When V2WCr3 [Cmmm] is calculated with r2SCAN, the avg. Bader vol. (V) is 11.2 Å³, the avg. Bader vol. (W) is 17.8 Å³ and the avg. Bader vol. (Cr) is 12.7 Å³.

We ran r2SCAN on Nb2Mn3Ni [P6_3/mmc] and found that its avg. Bader vol. (Nb) is 15.9 Å³, its avg. Bader vol. (Mn) is 13.0 Å³ and its avg. Bader vol. (Ni) is 14.5 Å³.

When BaTiPdAs2 [I-4m2] is calculated with r2SCAN, the avg. Bader vol. (Ba) is 27.2 Å³, the avg. Bader vol. (Ti) is 11.2 Å³, the avg. Bader vol. (Pd) is 21.2 Å³ and the avg. Bader vol. (As) is 27.8 Å³.

When CsV3[BP2O8(OH)2]2·2H2O [C2/m] is calculated with r2SCAN+U, the avg. Bader vol. (Cs) is 38.8 Å³, the avg. Bader vol. (V) is 8.0 Å³, the avg. Bader vol. (H) is 1.6 Å³, the avg. Bader vol. (B) is 1.1 Å³, the avg. Bader vol. (P) is 2.8 Å³ and the avg. Bader vol. (O) is 14.9 Å³.

When WO(PO4) [P2_12_12_1] is calculated with r2SCAN+U, the avg. Bader vol. (W) is 9.7 Å³, the avg. Bader vol. (P) is 2.7 Å³ and the avg. Bader vol. (O) is 15.9 Å³.

We ran r2SCAN on NbZn3Ga3 [R-3m] and found that its avg. Bader vol. (Nb) is 15.4 Å³, its avg. Bader vol. (Zn) is 16.3 Å³ and its avg. Bader vol. (Ga) is 17.6 Å³.

When Mg2Pt4Ga3 [Cmce] is calculated with r2SCAN, the avg. Bader vol. (Mg) is 6.2 Å³, the avg. Bader vol. (Pt) is 24.6 Å³ and the avg. Bader vol. (Ga) is 12.6 Å³.

When Y3Se [P-6m2] is calculated with r2SCAN+rVV10, the avg. Bader vol. (Y) is 28.4 Å³ and the avg. Bader vol. (Se) is 30.0 Å³.

We ran r2SCAN on MgPd2Sn2 [Pmmn] and found that its avg. Bader vol. (Mg) is 6.1 Å³, its avg. Bader vol. (Pd) is 22.8 Å³ and its avg. Bader vol. (Sn) is 23.4 Å³.

We ran r2SCAN on LaNiIn4 [Pmma] and found that its avg. Bader vol. (La) is 25.0 Å³, its avg. Bader vol. (Ni) is 16.4 Å³ and its avg. Bader vol. (In) is 24.4 Å³.

When Rh2Zn2Ge [P4/mbm] is calculated with r2SCAN, the avg. Bader vol. (Rh) is 17.4 Å³, the avg. Bader vol. (Zn) is 12.6 Å³ and the avg. Bader vol. (Ge) is 15.1 Å³.

When Sr2Rh4IrSn3 [P-4m2] is calculated with r2SCAN, the avg. Bader vol. (Sr) is 18.3 Å³, the avg. Bader vol. (Rh) is 22.2 Å³, the avg. Bader vol. (Ir) is 23.3 Å³ and the avg. Bader vol. (Sn) is 21.4 Å³.

We ran r2SCAN on Ra2Au [Pnnm] and found that its avg. Bader vol. (Ra) is 54.0 Å³ and its avg. Bader vol. (Au) is 52.2 Å³.

We ran r2SCAN on CaAgScS3 [P2_1/m] and found that its avg. Bader vol. (Ag) is 17.6 Å³, its avg. Bader vol. (Ca) is 13.7 Å³, its avg. Bader vol. (Sc) is 10.3 Å³ and its avg. Bader vol. (S) is 27.2 Å³.

When SrVHTeO6 [P2_1/c] is calculated with r2SCAN, the avg. Bader vol. (Sr) is 17.1 Å³, the avg. Bader vol. (V) is 7.6 Å³, the avg. Bader vol. (H) is 1.6 Å³, the avg. Bader vol. (Te) is 17.9 Å³ and the avg. Bader vol. (O) is 16.3 Å³.

When Li4Nb3V3Sb2O16 [Cm] is calculated with r2SCAN+U, the avg. Bader vol. (Li) is 3.4 Å³, the avg. Bader vol. (Nb) is 9.5 Å³, the avg. Bader vol. (V) is 8.4 Å³, the avg. Bader vol. (Sb) is 17.1 Å³ and the avg. Bader vol. (O) is 14.5 Å³.